According to r2SCAN+rVV10, C10H18O7 (P2_1, No. 4) has a d_NN(H–O) of 0.98 Å, a d_NN(C–H) of 1.09 Å and a d_NN(C–O) of 1.21 Å.
At the r2SCAN+U shifted to the HSE06 gap level, ZnNiO(AsO4) (Pnma, No. 62) shows a theoretical energy difference ΔE (absorption onset minus band gap) of 0.43 eV, a threshold energy for direct absorption of 10 per micrometer of 2.75 eV, an absorption coefficient at 589 nm from direct transitions of 0.094 per μm and an ideal solar cell efficiency for a 0.5 μm thick absorber with direct absorption only of 13.9 %.